At the DFT (r2SCAN) level, B8O (space group Cm) shows a band gap pressure coefficient of 8.0 meV/GPa, a calculated dE_g/d ln V of -1.74 eV and a hydrostatic bulk modulus of 216 GPa. At the DFT (r2SCAN) level, K3YSi2O7 (space group P63/mmc) shows a band gap pressure coefficient of 18.4 meV/GPa, a calculated dE_g/d ln V of -1.83 eV, a calculated logarithmic volume derivative of the minimum direct bandgap of -1.83 eV and a hydrostatic bulk modulus of 99.7 GPa. At the DFT (r2SCAN) level, ThCr2Si2-type Co2Se2Tl shows a band gap pressure coefficient of 4.5 meV/GPa, a calculated dE_g/d ln V of -0.20 eV, a calculated logarithmic volume derivative of the minimum direct bandgap of 0.18 eV, a d ln μ/d ln V of the magnetic moment μ of 0.34 and a hydrostatic bulk modulus of 44.2 GPa. At the r2SCAN+rVV10 level, BiSe3Si (space group R-3) shows a band gap pressure coefficient of -131 meV/GPa, a calculated dE_g/d ln V of 3.12 eV, a calculated logarithmic volume derivative of the minimum direct bandgap of 3.12 eV and a hydrostatic bulk modulus of 23.7 GPa.